Computed values

With r2SCAN, we obtain for Pt15CdSi8 in I-4m2 a ρ of 14.36 g/cm3, an E_hull (compound itself excluded from the hull) of 66 meV per atom, an E_coh per atom of 5.82 eV per atom and a N(EF) of 0.27 per eV per atom. With r2SCAN and r2SCAN+rVV10, we obtain for Rb2S2 in Immm a maximum polar-mode LO frequency ωLO of 184 cm^-1. With r2SCAN, we obtain for the (01-12) surface plane of 1:2 ordered perovskite Ba3CaNb2O9 (terminated by half a layer of O over BaNb, from the bulk band edges) a surface electron affinity of 2.2 eV. Calculations on Sc6Cu2Zn in Immm with r2SCAN yield a formation energy per atom of -0.2 eV per atom. With HSE06, we obtain for K2AgNbO4 in I-4 a calculated band gap of 3.5 eV. Calculations on In3GaN4 in Cm with r2SCAN yield an energy above the convex hull of 47 meV per atom, an E_coh per atom of 3.84 eV per atom and a ρ of 6.74 g/cm3. Calculations on Lu substituting for Sc (site 2 of 2) in Sc8GeAs5 in I-4 (1 in 16) with r2SCAN yield an a-axis lattice constant of 8.201 angstrom, a cell parameter along the c axis of 8.180 angstrom, a doped-site bond distance d_avg, averaged over the 9 nearest neighbours of 2.972 angstrom and a relative change in mean atomic volume of 0.784 %. With r2SCAN, we obtain for FePt2Zn in Pmmm (remark: metallic, and in good metals electrons carry most of the heat) a bulk-to-shear modulus ratio of 2.47, a longitudinal sound velocity of 4.61 km/s, a transverse speed of sound of 2.36 km/s, an average speed of sound of 2.65 km/s, a θ_Debye of 326 K and a minimum lattice thermal conductivity of 0.89 W/m·K. With r2SCAN with HSE06 band edges, we obtain for Y vacancy in Y3AlO6 in Cmc21 (site 8b at 0.19 0.39 0.04, in the growth that favours it most) a defect formation energy at mid-gap of 1.48 eV. Calculations on Cs3Sn4Cl12 in Im-3m with r2SCAN+rVV10 yield a reflectance (λ = 450 nm) of 21 %, a reflectance (λ = 550 nm) of 13 %, a reflectance (λ = 633 nm) of 10 % and a reflectance (λ = 650 nm) of 9 %. With r2SCAN+U, we obtain for Fr2WF6 in I4/mmm a cell volume per atom of 23 Å3/atom. Calculations on AlVCl6 in R-3 with r2SCAN yield a cell volume per atom of 21 Å3/atom. With r2SCAN, we obtain for Hf5Ti in P-62m a number of interstitial electrons per formula unit of 0.02. Calculations on MgZrAuIn in Pmmm with r2SCAN yield an unscreened free-electron (Drude) plasma energy of 4.54 eV, a minimum unscreened plasma energy over polarizations of 4.15 eV, a lowest volume plasmon energy Ep of 12.91 eV, a fraction of incident sunlight absorbed by an opaque specimen of 47 %, a visible light transmittance of a 10 nm film of 38 % and a width of the photon-energy range with hyperbolic dispersion of 0.00 eV. With r2SCAN, we obtain for Ca7Sb3O2 in I4/mmm an interband part of Im ε(ω) at a photon energy of 0.5 eV of 13, an interband part of Im ε(ω) at a photon energy of 0.75 eV of 11, an interband part of Im ε(ω) at a photon energy of 1 eV of 6.8, an interband part of Im ε(ω) at a photon energy of 1.25 eV of 1.9, an interband part of Im ε(ω) at a photon energy of 1.5 eV of 0.81 and an interband part of Im ε(ω) at a photon energy of 2 eV of 0.49. With HSE06, we obtain for ordered AgGa0.5Al0.5S2 in I-4 a HSE06 maximum zone-center phonon frequency without the non-analytical term correction of 434 cm^-1, a HSE06 Raman efficiency of the most intense line between 150 and 450 cm⁻¹ of 689.8 10⁻⁹ per cm and steradian, a total Raman scattering efficiency in the 150–450 cm⁻¹ range (HSE06, LO modes excluded) of 1127.1 10⁻⁹ per cm and steradian, a fraction of the full spectrum's integrated Raman intensity due to the strongest line from 150 to 450 cm⁻¹, calculated with HSE06 of 52 % and a HSE06 phonon frequency ω of the strongest Raman-active mode with 150 < ω < 450 cm⁻¹ of 289 cm^-1. Calculations on Ti3Rh5 in Cmmm with r2SCAN yield a G-modulus of 94.5 GPa, a Young's modulus of elasticity of 249 GPa, a Poisson's ratio ν of 0.32, a ρ of 9.51 g/cm3, a bulk modulus B of 227 GPa and an elastic anisotropy index Aᵁ of 0.32. Calculations on Ni2Rh2GeSi in P4mm with r2SCAN yield a stiffness coefficient c11 of 264 GPa, a stiffness coefficient c12 of 202 GPa, a stiffness coefficient c13 of 183 GPa, a stiffness coefficient c33 of 349 GPa, a stiffness coefficient c44 of 78.1 GPa and a stiffness coefficient c66 of 127 GPa. With HISS, we obtain for CsCl-type RhAl a density of states within about 0.4 eV of the Fermi energy of 0.181 states/eV per atom. Calculations on NiZrS2 in Pnma with r2SCAN yield a 3d orbital population per Ni atom (occupied states) of 8.9, an EF-referenced center of mass of the occupied Ni 3d partial DOS of -2.10 eV, a 4d orbital population per Zr atom (occupied states) of 2.9, a 3p orbital population per S atom (occupied states) of 4.6 and an EF-referenced center of mass of the occupied S 3p partial DOS of -4.97 eV. Calculations on HfSnGeS4 in Pnma with TASK yield a calculated difference between the minimum direct gap and the fundamental gap with the TASK functional of 0.02 eV. With r2SCAN shifted to the HSE06 gap, we obtain for Cs2TiPo3O12 in R-3m a calculated absorption threshold measured from the band-gap energy of 0.62 eV, an optical absorption edge at 10 μm⁻¹ (direct transitions only) of 2.47 eV, an optical absorption coefficient for vertical transitions at a wavelength of 589 nm of 1.7 per μm and a limiting efficiency of a 0.5-micrometre-thick solar cell based on the direct absorption spectrum of 14.1 %. Calculations on a neutral S-on-Ga antisite defect (S_Ga) (site 1 of 2) in In2GaSe2S in P3m1 (36-atom cell, from the pure elements) with rVV10 yield a defect formation energy of 2.0 eV. With r2SCAN, we obtain for Zr3Nb2C4 in C2/m a formation energy per atom of -0.9 eV per atom. Calculations on the (0001) surface of Li2Sn(OH)6 in P-31m with r2SCAN yield a surface ionization potential of 4.7 eV. With r2SCAN, we obtain for Hf2RuGa2 in P4/mbm a density of states at the Fermi energy including spin-orbit interaction of 0.33 per eV per atom. Calculations on YPt6Al in P4/mmm with r2SCAN yield an optical dielectric constant (real part, 633 nm) of 7.6 and an absorptive part ε2 of the complex permittivity for 633 nm light of 25. With HISS, we obtain for ScRhNiIn in F-43m (remark: without LO-TO splitting) a top zone-centre optical mode of 241 cm^-1. With r2SCAN+U, we obtain for yavapaiite (KFe(SO4)2) a stiffness coefficient c11 of 71.4 GPa, a stiffness coefficient c12 of 34.7 GPa, a stiffness coefficient c13 of 8.9 GPa, a stiffness coefficient c22 of 149 GPa, a stiffness coefficient c23 of 25.6 GPa and a stiffness coefficient c33 of 50.0 GPa. With r2SCAN+U, we obtain for Ni3Ti3Te2O16 in Cm a total spin moment (SOC included) of 4.00 μB per formula unit. Calculations on CsCe2US8 in P-1 with r2SCAN+rVV10 yield a principal EFG component Vzz at the Cs site of -5.20 ×10²¹ V/m², an asymmetry parameter of the electric field gradient at Cs of 0.32, a Cs quadrupolar coupling constant CQ (absolute value) of 0.431 MHz and a highest nuclear quadrupole resonance frequency of cesium of 0.091 MHz. With r2SCAN, we obtain for Ca2CuSn6 in Amm2 a width of the photon-energy range with hyperbolic dispersion of 0.00 eV and a mean imaginary dielectric constant ε₂ due to interband transitions at wavelengths of 800 to 2500 nm of 39.